Computed values

1. Sr2PdAu7 (P-4m2, tetragonal): r²SCAN average Bader volume of Sr 18.3 Å3, average Bader volume of Pd 19.4 Å3, average Bader volume of Au 23.5 Å3
2. Cr2MnFeAl2 (P4mm, tetragonal): r²SCAN average Bader volume of Cr 14.1 Å3, average Bader volume of Mn 15.3 Å3, average Bader volume of Fe 15.9 Å3, average Bader volume of Al 11.2 Å3
3. MgCrF5 (P21/c, monoclinic): r2SCAN+U average Bader volume of Mg 4.8 Å3, average Bader volume of Cr 7.5 Å3, average Bader volume of F 14.1 Å3
4. Ni8Rh2Ge (C2/m, monoclinic): r²SCAN average Bader volume of Ni 10.6 Å3, average Bader volume of Rh 14.2 Å3, average Bader volume of Ge 12.6 Å3
5. BaIrSnGe (P4/nmm): r²SCAN average Bader volume of Ba 28.8 Å3, average Bader volume of Ir 21.7 Å3, average Bader volume of Sn 35.8 Å3, average Bader volume of Ge 21.9 Å3
6. MgNi4Sb (F-43m): r²SCAN average Bader volume of Mg 5.3 Å3, average Bader volume of Ni 13.2 Å3, average Bader volume of Sb 20.9 Å3
7. FrKPo2 (P-6m2, hexagonal): r2SCAN+rVV10 average Bader volume of Fr 48.1 Å3, average Bader volume of K 25.7 Å3, average Bader volume of Po 61.8 Å3
8. TiCuAgZn (F-43m): r²SCAN average Bader volume of Ti 10.6 Å3, average Bader volume of Cu 15.4 Å3, average Bader volume of Ag 18.9 Å3, average Bader volume of Zn 13.7 Å3